Computed values

compound; space group; functional; result
SnZnO3; R32; DFT-PBEsol; unit cell volume (hexagonal axes, 30 atoms) 341.6 Å³
CoPtNi; I4mm; PET-OMat-S (machine-learned potential); "unit cell volume 75.56 Å³; number of atoms in the cell 6"